DFT results

DFT (r2SCAN) run on GdBe13 (space group Fm-3c, No. 226), (1 0 0) surface plane, terminated by a half layer of Gd, with 2 Be beneath finished: electron work function = 3.37 eV
HSE12s run on TiWCu, (100) film, about 8 Å thick (on the ordered crystal's own axes) finished: electron work function = 3.79 eV
DFT (r2SCAN) run on parkerite-type Ni3Bi2S2, (0 0 1) surface plane, spin polarisation off finished: electron work function = 4.46 eV
r²SCAN+rVV10 run on SbTeSe (space group C2/m, No. 12), (0 0 1) surface plane, Te-terminated, with Te beneath finished: electron work function = 5.01 eV
DFT (LDA) run on Co3Ni (space group Pm-3m), (111) surface, 4.0 Å film finished: electron work function = 5.09 eV
HSE06+D3(BJ) run on TiHfTaSe6 (space group Cm), sheet, 1 layer (remark: doubtful) finished: electron work function = 5.02 eV
DFT (r2SCAN) run on MoP (space group I4_1md, No. 109), (1 0 1) surface plane, terminated by a half layer of P, with P and Mo beneath finished: electron work function = 5.33 eV
r²SCAN+rVV10 run on Nb7S12 (space group C2/m, No. 12), (0 0 1) surface plane, terminated by 3 S, with 3 Nb beneath finished: electron work function = 6.18 eV
DFT (r2SCAN) run on Ca3IrIn3Sn2 (space group P-62m, No. 189), (11-20) surface plane, terminated by a half layer of In, with 2 In beneath finished: electron work function = 4.28 eV
r²SCAN-L run on Ir2ZnAl (space group Fm-3m), (110) surface, 10.6 Å film finished: electron work function = 4.92 eV
DFT (r2SCAN) run on CaMg3 (space group P63/mmc), (10-11) surface, 3.9 Å film finished: electron work function = 3.17 eV
DFT (r2SCAN) run on TaNb2B2 (space group P4/mbm, No. 127), (1 1 1) surface plane finished: electron work function = 4.40 eV
DFT-PBEsol run on Nb4CrN5 (space group I4/m, No. 87), (0 0 1) surface plane, film thickness 4.3 Å finished: electron work function = 3.37 eV
DFT (r2SCAN) run on ordered MoSi0.5Ge1.5 (space group Cm, No. 8), (0 1 0) surface plane, film thickness 4.9 Å finished: electron work function = 4.75 eV
DFT (r2SCAN) run on NbAu8 (space group I4/mmm), (110) surface finished: electron work function = 4.99 eV
DFT (r2SCAN) run on La6N3SeS2 (space group C2/m), (100) surface, ending in La over NS finished: electron work function = 1.85 eV